## Fe4Te3Se (space group P1)
r²SCAN+rVV10 results
sizes of spin moments (with spin-orbit coupling, Fe): 3.02 μB

## Cs2UOI5 (space group I4mm)
r²SCAN+U results
sizes of spin moments (with spin-orbit coupling, U): 0.77 μB

## FeNiPt (space group Cc)
DFT-r2SCAN results
sizes of spin moments (with spin-orbit coupling, Fe): 3.25 μB
sizes of spin moments (with spin-orbit coupling, Ni): 0.75 μB
sizes of spin moments (with spin-orbit coupling, Pt): 0.37 μB
net spin moment (with spin-orbit coupling): 4.18 μB per formula unit

## K2U2ZrS6 (potassium uranium zirconium sulfide) (space group C2/m)
r²SCAN+rVV10 results
sizes of spin moments (with spin-orbit coupling, U): 2.23 μB
sizes of spin moments (with spin-orbit coupling, Zr): 0.27 μB
net spin moment (with spin-orbit coupling): 5.77 μB per formula unit

## CoSn4 intermetallic (space group P4/mmm)
DFT-r2SCAN results
sizes of spin moments (with spin-orbit coupling, Co): 0.91 μB

## PuRh2 (space group Fd-3m)
DFT-r2SCAN results
sizes of spin moments (with spin-orbit coupling, Pu): 4.62 μB
sizes of spin moments (with spin-orbit coupling, Rh): 0.22 μB
net spin moment (with spin-orbit coupling): 4.65 μB per formula unit

## V2FePt6 intermetallic (space group P-62m)
DFT-r2SCAN results
sizes of spin moments (with spin-orbit coupling, V): 1.07 μB
sizes of spin moments (with spin-orbit coupling, Fe): 3.32 μB

## Ra2ZnPuO6 (radium zinc plutonium oxide) (space group Immm)
r²SCAN+U results
sizes of spin moments (with spin-orbit coupling, Pu): 1.90 μB